Calculations on BaCa$_8$Y$_4$Hf$_{16}$Cu$_6$Te$_{12}$Se (P4/mmm) with r²SCAN yield a unit cell volume (Z = 1) of 1236 Å³ and a volume per atom of 25.74 Å³.
With MACE-MPA-0 (machine-learned potential), we obtain for HfWO4 (Cmmm) (remark: doubtful: it relaxed to a cell whose proportions differ from the given one's by over 8%) a unit cell volume of 152.1 Å³ and a number of formula units Z of 2.